DFT results

crystal	symmetry	functional	remark	LO phonon at Γ [cm⁻¹]
alpha-KHF<sub>2</sub>	-	PBE	the highest of several in any direction	1722
TiS3	P21/m	revPBE	the highest of several in any direction	551